Formula  Space group  System  Method  Calculated lowest direct band-gap energy E$_{dir}$ [eV]
LiVPtHg  F-43m  on the lattice of LiVPtZn  optB88-vdW  0.491